Simulation summary

Q: What does r2SCAN give for AgZrNS (Pmmn)?
A: The ρ_calc is 6.04 g/cm^3 and the cohesive energy is 5.30 eV per atom.

Q: What does r2SCAN give for CuAlSn2 (C2, no. 5)?
A: The ρ_calc is 5.59 g/cm^3, the energy relative to competing phases is 60 meV atom⁻¹, the cohesive energy is 3.56 eV per atom and the DOS(E_F) is 0.13 per eV per atom.